DFT results

- MgAg3Ga7 (P3m1, no. 156): r2SCAN Ag 4d electron count per atom (filled states) 9.8, DOS-weighted average of E − EF over occupied Ag 4d states -5.31 eV, Ga 4s electron count per atom (filled states) 1.3, DOS-weighted average of E − EF over occupied Ga 4s states -5.65 eV, Ga 4p electron count per atom (filled states) 2.1, DOS-weighted average of E − EF over occupied Ga 4p states -3.83 eV
- La2Mg4RuAg (Amm2, no. 38): r2SCAN principal EFG component Vzz at the Ru site 13.3 ×10²¹ V/m², electric field gradient asymmetry η at the ruthenium nucleus 0.55, modulus of the ruthenium nuclear quadrupole coupling e²Qq/h 148 MHz, highest-frequency Ru NQR line 42.2 MHz, principal EFG component Vzz at the Ag site 10.6 ×10²¹ V/m², electric field gradient asymmetry η at the silver nucleus 0.02
- Hg2P3Cl (C2/c, no. 15), (11-1) surface, outermost layer Hg, subsurface Cl: r2SCAN surface energy 0.57 J/m²
- ordered Cs0.5Rb0.5O2 (C2/m, no. 12): r2SCAN V/N 21.5 Å^3/atom